First-principles data

NiAl3 [Pnma]
functional: r2SCAN
mean atomic volume: 14.3 Å³/atom

Hf4Ca3SrO12 [Pm, no. 6]
functional: r2SCAN
number of electrons in occupied 5d states per Hf atom: 1.8
Hf 5d-band center vs. VBM (occupied states): -2.67 eV
number of electrons in occupied 2p states per O atom: 5.1
O 2p-band center vs. VBM (occupied states): -1.61 eV

Ge3TeSe2 [P3m1, no. 156], Te vacancy, at the defect's most favorable μ limit
functional: r2SCAN+rVV10 with HSE06 band edges
remark: further charges may be stable
midgap formation energy: 0.76 eV

RuCaSrO4 [I4mm, no. 107]
functional: r2SCAN
mean atomic volume: 13.2 Å³/atom

ThO(CO3) (thorium oxycarbonate) [P-62c, no. 190]
functional: r2SCAN+rVV10
net magnetization: 0.00 μ_B/atom

CaWO4(001) (scheelite structure)–Rh(111) interface
functional: r2SCAN+rVV10
separation between the metal and substrate slabs: 1.97 Å

HfZrO4 (HZO) [P-1, no. 2]
functional: r2SCAN
principal component of the electric field gradient at the hafnium site: 12.4 ×10²¹ V/m²
EFG asymmetry parameter η at the Hf site: 0.15
magnitude of the Hf quadrupole coupling constant: 1014 MHz
highest ν_NQR(Hf): 217 MHz
principal component of the electric field gradient at the zirconium site: 5.62 ×10²¹ V/m²
EFG asymmetry parameter η at the Zr site: 0.06

SnThLi2Se4 [P2/m, no. 10]
functional: r2SCAN+rVV10
energy separation ΔE to the next valence band: 1.20 eV

Chevrel-phase Mo3Te4
functional: r2SCAN
average phonon frequency: 146 cm-1
θD (from mean phonon frequency): 281 K
widest gap in the phonon density of states: 14 cm-1
vibrational zero-point energy: 27.2 meV atom⁻¹
cV(298 K): 0.208 J/g·K

PtCoF6 [R-3, no. 148], for T = 300 K
functional: r2SCAN+U
heat-carrier mean free path (median): 31 nm
median group velocity of heat-carrying phonons: 2.7 km s⁻¹
median τph (heat carriers): 10 ps

AlCs3O3 [P21/c, no. 14]
functional: r2SCAN
average self-force constant of Cs: 42 N/m
average self-force constant of Al: 423 N/m
average self-force constant of O: 164 N/m

(101)-oriented Sn3Nb4 surface [I4/mmm, no. 139], 7.0 Å thick film
functional: r2SCAN
mean nearest-neighbour distance: 2.758 Å
slab thickness d between the centres of the outermost atoms: 6.255 Å
shortest interatomic distance: 2.665 Å

Ag2CoRb3H9 [R-3m, no. 166]
functional: HSE06
calculated band gap in one spin channel: 2.81 eV

PtIrRh2 [R-3m, no. 166]
functional: r2SCAN
interband ε2 averaged over 800–2500 nm: 93

ErSm2Si2 [P4/mbm, no. 127]
functional: r2SCAN
ΔEf: -0.80 eV/atom

La10Se19 [P42/n], P on Se's site, site 8g at 0.07 0.61 0.75, in the growth that favours it most
functional: r2SCAN+rVV10 with HSE06 band edges
remark: further charges may be stable
midgap formation energy: 0.17 eV

Mg11Ba6F34 [P-1, no. 2]
functional: r2SCAN
mean Ba Bader volume: 23.1 Å³
mean Mg Bader volume: 4.4 Å³
mean F Bader volume: 14.2 Å³

(100)-oriented WNiLaNaO6 surface [P21/m, no. 11], 2 O termination above O and Na, from the bulk band edges
functional: r2SCAN+U
surface ionisation energy: 6.45 eV

Cu4As [I4/m, no. 87]
functional: HSE12
remark: without LO-TO splitting
highest-frequency Γ mode without LO–TO splitting: 192 cm-1

In5Ti2Zr [I4/mmm, no. 139], neutral Zr-on-In antisite (next to 6 In, 4 Ti and 2 Zr), relative to the pure elements, supercell of 32 atoms
functional: r2SCAN+SOC
remark: doubtful: it includes the strain energy of another functional's geometry
ΔEf: 0.52 eV

NiMn2(PO4)3 [C2]
functional: r2SCAN+U
first-order pressure coefficient of the electronic gap: 3.0 meV/GPa
calculated volumetric deformation potential of the energy gap: -0.44 eV
calculated dE_g^dir/d ln V: -0.38 eV
volume dependence of the magnetic moment, ∂ln m/∂ln V: 0.27
bulk modulus: 147 GPa

Pd6GeSb2 [P-62m, no. 189]
functional: r2SCAN
number of electrons in occupied 4d states per Pd atom: 9.4
occupied Pd 4d band center relative to the Fermi level: -3.59 eV
number of electrons in occupied 4s states per Ge atom: 1.4
occupied Ge 4s band center relative to the Fermi level: -9.96 eV
number of electrons in occupied 4p states per Ge atom: 2.7
occupied Ge 4p band center relative to the Fermi level: -4.81 eV

melt-quenched amorphous Si40N50H10 (at.%, density 2.869 g/cm³)
functional: r2SCAN+rVV10
remark: a learned potential made the glass
k_min(300 K) in the Cahill-Pohl model: 1.6 W/(m·K)
high-temperature amorphous limit of thermal conductivity (Cahill–Pohl): 2.5 W/(m·K)
longitudinal sound velocity vl: 9.95 km s⁻¹
transverse sound velocity: 5.82 km s⁻¹

Ga2CaP2 [P63/mmc, no. 194], H interstitial
functional: r2SCAN with HSE06 band edges
(0/−1) charge transition level above the VBM: 0.01 eV
(0/−1) charge transition level below the CBM: 0.75 eV